Within PET-OMAD-S+D3(BJ) (machine-learned potential), Hf3 S4 Se2 in Cm, No. 8 is found to have a cell volume of 379.0 Å³ and a number of formula units Z of 2.
Au3 Ba2 Se2 Te2 in I4/mmm, No. 139 was studied in r2SCAN, where its cell volume (18 atoms) equals 592.0 Å³.
Within PBEsol, Ba2 Cl1 P1 in R-3m, No. 166 is found to have a cell volume (hexagonal axes, Z = 3) of 407.0 Å³ and a volume per atom of 33.92 Å³.
F4 Mg1 Sr1 in I4_1/a, No. 88 was studied in PBEsol, where its cell volume (24 atoms) equals 336.4 Å³.
Within r²SCAN+rVV10, Br6 Mg1 Rb4 in R-3c, No. 167 is found to have a cell volume (hexagonal axes, Z = 6) of 2305 Å³.
double perovskite Cs2NaDyCl6 was studied in r²SCAN+rVV10, where its cell volume equals 1202 Å³ and its number of formula units Z equals 4.
Within PBE+U, Mn1 Nb2 O9 Pb3 in Cm, No. 8 is found to have a cell volume (Z = 2) of 444.0 Å³ and a volume per atom of 14.80 Å³.
Within r²SCAN+rVV10, In1 Na3 S3 in C2/c, No. 15 is found to have a cell volume (56 atoms) of 1376 Å³.
Cu1 In1 in Pmma, No. 51 was studied in HSE06, where its cell volume equals 70.48 Å³ and its number of atoms in the cell equals 4.
Within r2SCAN, Fe1 O2 Rb1 in P4_12_12, No. 92 is found to have a cell volume (16 atoms) of 274.1 Å³.
Within HSE06+D3, Ag2 Ge1 S4 Sr1 in I222, No. 23 is found to have a cell volume (Z = 2) of 343.0 Å³ and a volume per atom of 21.44 Å³.
W in Im-3m was studied in GFN1-xTB (tight binding), where its cell volume (2 atoms) equals 34.15 Å³.
Al1 N4 Sc3 in Cmmm, No. 65 was studied in PET-MAD-S 1.6+D3(BJ) (machine-learned potential), where its cell volume equals 167.1 Å³ and its number of formula units Z equals 2.
Within r2SCAN, Ag5 La4 Y1 in P4/mmm, No. 123 is found to have a cell volume of 269.5 Å³ and a number of atoms in the cell of 10.
Zn11 Zr1 in I4_1/amd, No. 141 was studied in r2SCAN, where its cell volume (48 atoms) equals 704.2 Å³.
Cs5 Na1 O12 Rb6 in Pmm2, No. 25 was studied in MACE-MPA-0 (machine-learned potential), where its cell volume equals 611.8 Å³ and its number of atoms in the cell equals 24.